Computed values

Compound; Space group; Theory; Result; experiment
PbGe4O9; C2; r²SCAN shifted to the HSE06 gap + SOC; "refractive index at 13° from [001] at a wavelength of 589 nm 1.88; refractive index n along [010] at λ = 589 nm 1.94; refractive index at 589 nm in a direction 38° from the a axis 1.95"; PbGe4O9 (otjisumeite): refractive index 1.943 (single crystal, at 589 nm, greatest principal value)
FrAsH; C2/m, monoclinic; r²SCAN+rVV10 shifted to the HSE06 gap; "RI (long-wavelength limit) 2.23; electronic dielectric constant 4.98; index of refraction n for 589 nm light 2.41; birefringence in the long-wavelength limit 0.270; birefringence at 589 nm 0.401; direct-transition absorption onset at α = 1 × 10⁴ cm⁻¹ 1.56 eV"; -